Ti₄Fe₅Ga(110) slab (space group P4/mmm), 4.1 Å thin film; PBEsol+DMFT; Sommerfeld constant: 102.6 mJ/(mol K²)
Nb₂RuCo₃ (space group P6₃/mmc); PBEsol+DMFT; Sommerfeld constant: 48.918 mJ/(mol K²)
C₁₀H₈Br₂F₂Sb₂Ni (space group P1̄); PBEsol+DMFT; Sommerfeld constant: 36.38 mJ/(mol K²)
MoH (space group P6₃/mmc); PBEsol+DMFT; Sommerfeld constant: 2.272 mJ/(mol K²)
Mg₆NiPtPd₄ (space group I4/mmm), [001] axis strained uniaxially by +1.6%; PBEsol+DMFT; Sommerfeld constant: 8.87 mJ/(mol K²)
NbPt2SSe5 (space group P3m1); PBEsol+DMFT; Sommerfeld constant: 11.412 mJ/(mol K²)
PtV2SnS8 (space group P2/m); PBEsol+DMFT; Sommerfeld constant: 49.10 mJ/(mol K²)
SrScNi₂Ga₂ (space group P3̄m1), with the lattice vectors of SrScPt₂Ga₂; PBEsol+DMFT; Sommerfeld constant: 10.890 mJ/(mol K²)
Ru₃Co₃Cu₂ (space group Pmm2); PBEsol+DMFT; Sommerfeld constant: 56.720 mJ/(mol K²)
Heusler HfNi₂Al; PBEsol+DMFT; Sommerfeld constant: 7.776 mJ/(mol K²); vs experiment: Sommerfeld coefficient = 10.848 mJ/(mol K²) (Heusler)
V₂FeCu₅ (space group P4̄m2); PBEsol+DMFT; Sommerfeld constant: 43.408 mJ/(mol K²)
AgCo₈ (space group I4/mmm); PBEsol+DMFT; Sommerfeld constant: 156.87 mJ/(mol K²)
Ti₂PtIn (space group P4/mmm); PBEsol+DMFT; Sommerfeld constant: 13.600 mJ/(mol K²)
Cu₆ZnO₈ (space group Fm3̄m); PBEsol+DMFT; Sommerfeld constant: 49.02 mJ/(mol K²)
Ti₂IrRhCo₂Al₂ (space group P4̄m2); PBEsol+DMFT; Sommerfeld constant: 38.192 mJ/(mol K²)
CoPt5 (space group P4/mmm); PBEsol+DMFT; Sommerfeld constant: 70.50 mJ/(mol K²)